Simulation summary

[r2SCAN] magnesium indium fluoride MgIn2F8 [C2/m, monoclinic]: energy above the convex hull = 22 meV/atom, cohesive energy Ec = 4.29 eV/atom, density = 4.96 g/cm^3